In3Pd4 in R-3, No. 148, +2.25% uniaxial deformation along [1-100], cell otherwise fixed by PET-OMAD-S (machine-learned potential) => energy difference ΔE with respect to the unstrained lattice 4.424 meV per atom, uniaxial tensile stress (negative in compression) 3.565 GPa
tetragonal PbCsBr3, [001] axis strained uniaxially by -1% by PET-MAD-S 1.6 (machine-learned potential) => energy difference ΔE with respect to the unstrained lattice 0.565 meV per atom, uniaxial tensile stress (negative in compression) -0.432 GPa
Cd3Zn2Se3STe in Cm, +2% uniaxial strain along [010] by rev-vdW-DF2 => energy difference ΔE with respect to the unstrained lattice 1.579 meV per atom, uniaxial tensile stress (negative in compression) 0.927 GPa
SC16 GaAs in Pa-3, No. 205, [001] axis strained uniaxially by +3% by BEEF-vdW => energy difference ΔE with respect to the unstrained lattice 5.478 meV per atom, uniaxial tensile stress (negative in compression) 2.714 GPa
rutile GeO2 in P42/mnm, +2% biaxial strain in the (110) plane, other dimensions held by DFT-LDA => energy difference ΔE with respect to the unstrained lattice 14.74 meV per atom, direction-averaged in-plane stress σ_ip (positive for tension) 11.93 GPa
AuLaO2 in R-3m, No. 166, +0.5% isotropic strain within the (0001) plane by MACE-MPA-0 (machine-learned potential) => energy difference ΔE with respect to the unstrained lattice 0.429 meV per atom, direction-averaged in-plane stress σ_ip (positive for tension) 0.696 GPa
Zn2CdS2Se in C222, No. 21, +0.5% isotropic strain within the (001) plane by DFT (PBEsol) => energy difference ΔE with respect to the unstrained lattice 0.330 meV per atom, direction-averaged in-plane stress σ_ip (positive for tension) 0.534 GPa
Ga2PN in P4/mmm, No. 123, (001) biaxial strain, ε_∥ = +2.4%, ε_⊥ = 0 by PET-OMAD-S (machine-learned potential) => energy difference ΔE with respect to the unstrained lattice 13.45 meV per atom, direction-averaged in-plane stress σ_ip (positive for tension) 6.328 GPa